r²SCAN run on KIO₃ (potassium iodate) in R3c, #161 finished: total magnetic moment = 0.00 μB per formula unit
r²SCAN run on B2 LaZn finished: magnetic moment = 0.00 μB per formula unit
r²SCAN+U run on Ca₄MnO₅ in P4/nmm, #129 finished: total spin moment per formula unit = 0.00 μB
PBE0 run on CaMgMnO4 in Fmm2 finished: total magnetic moment = 0.00 μB per formula unit